{"compound": "VPd3 contact on 6H-SiC(000-1)", "method": "r²SCAN with HSE06 band edges", "remark": "this method failed its lab check", "n-type Schottky barrier height [eV]": 1.16, "p-type Schottky barrier height [eV]": 1.75}
{"compound": "Ba3SiS5", "space_group": "Pnma, no. 62", "system": "P_S", "method": "r²SCAN+rVV10, against HSE06's band edges", "donor level below the CBM [eV]": 2.26, "defect acceptor level above the valence band edge [eV]": 1.56, "distance of the deepest charge transition level from the closer band edge [eV]": 1.56}
{"compound": "Ti4BaO9", "space_group": "Pmmn, no. 59", "method": "HSE06", "low-frequency dielectric constant": 46.8, "experimental value": "static permittivity 38 (ceramic, at 7 GHz)"}
{"compound": "LiBaAgS2", "space_group": "Cmme", "method": "r2SCAN", "valence-band separation E_v1 − E_v2 [eV]": 0.71}
{"compound": "CeTl2O2F2", "space_group": "I4/mmm, no. 139", "method": "r²SCAN shifted to the HSE06 gap", "direct absorption onset at α = 1 μm⁻¹ [eV]": 4.02, "theoretical energy difference ΔE (absorption onset minus band gap) [eV]": 0.41, "direct absorption onset at α = 10 μm⁻¹ [eV]": 4.21, "direct contribution to the absorption coefficient at 589 nm [per μm]": 0.00, "ideal solar conversion efficiency of a 0.5 micron thick PV cell without phonon-assisted absorption [%]": 0.0}
{"compound": "BaAuAl", "space_group": "P213", "method": "r2SCAN", "bulk modulus [GPa]": 51}
{"compound": "Pu2CrNa3Te6", "space_group": "C2/m, no. 12", "method": "r²SCAN+rVV10", "E_hull [meV per atom]": 41, "atomisation energy per atom [eV per atom]": 3.58, "mass density [g cm⁻³]": 6.27, "DFT+SOC formation energy [eV per atom]": -1.102}
{"compound": "R-3m Y2C(0001)/P63/mmc BaAgSb(0001) interface", "method": "r²SCAN+rVV10", "shortest nearest-neighbor distance across the interface [Å]": 4.02, "interface dipole (ID) [eV]": 2.43}
{"compound": "AgMgCa", "space_group": "C2/m, no. 12", "method": "r2SCAN", "volume per atom [Å³ per atom]": 25.4}
{"compound": "PbSnSi2O8", "space_group": "C2/m, no. 12", "method": "PBEsol", "bulk modulus [GPa]": 222}
{"compound": "ZnFeMn2", "space_group": "P4mm, no. 99", "method": "r2SCAN", "stiffness coefficient c11 [GPa]": 217, "stiffness coefficient c12 [GPa]": -15.2, "stiffness coefficient c13 [GPa]": 62.7, "stiffness coefficient c33 [GPa]": 151, "stiffness coefficient c44 [GPa]": 86.8, "stiffness coefficient c66 [GPa]": 27.9}
{"compound": "double perovskite CaBa2TeO6", "system": "H_i, in the growth environment that most promotes this defect", "method": "r²SCAN with HSE06 band edges", "E_f(q = +1, E_F = E_VBM) [eV]": -1.28, "E_f(q = 0, E_F = E_VBM) [eV]": 2.99, "E_f(q = -1, E_F = E_VBM) [eV]": 6.62}
{"compound": "I-42d SiO2(100)/Pm-3m NiAl(110) interface", "method": "r²SCAN+rVV10", "remark": "this method missed its lab check", "film electronic permittivity (out-of-plane)": 2.20}
{"compound": "Si3Ge7", "space_group": "I-4m2, no. 119", "system": "+0.8% uniaxial strain parallel to [100]", "method": "Tersoff (force field)", "volume per atom [Å³ per atom]": 21.9}
{"compound": "Fe4CaBaO7", "space_group": "Cc, no. 9", "method": "r²SCAN+U", "largest sphere-integrated spin magnetic moment [μ_B]": 3.70, "energy of the most stable non-altermagnetic spin configuration with respect to the most stable altermagnetic one [meV per magnetic atom]": -17}
{"compound": "Al4Mg3", "space_group": "R-3m, no. 166", "method": "r2SCAN", "interband part of Im ε(ω) at a photon energy of 0.5 eV": 58, "interband part of Im ε(ω) at a photon energy of 0.75 eV": 69, "interband part of Im ε(ω) at a photon energy of 1 eV": 44, "interband part of Im ε(ω) at a photon energy of 1.25 eV": 64, "interband part of Im ε(ω) at a photon energy of 1.5 eV": 69, "interband part of Im ε(ω) at a photon energy of 2 eV": 28}